First-principles data

When Li3CoNiGa3 (R3m) is calculated with r2SCAN, the volume of the conventional unit cell (hexagonal axes) is 298.6 Å³ and the number of formula units Z is 3. When PtGdCdGe₂ (No. 119) is calculated with PBEsol, the volume of the conventional unit cell (10 atoms) is 191.6 Å³. We ran PBEsol on SnZnHgS₄ (No. 82) and found that its volume of the conventional unit cell (14 atoms) is 332.3 Å³. When ZnLiPdCa (No. 160) is calculated with r2SCAN, the volume of the conventional unit cell (hexagonal axes) is 244.6 Å³, the number of atoms in the cell is 12 and the volume per atom is 20.39 Å³.